First-principles data

NaMnO$_2$ (space group P2/c, No. 13), ε_[001] = -1.5%, uniaxial; r2SCAN; net magnetization 0.0 μ_B/atom
Ca$_2$PtCu (space group P2$_1$/m, No. 11); r2SCAN; net magnetization 0.0 μ_B/atom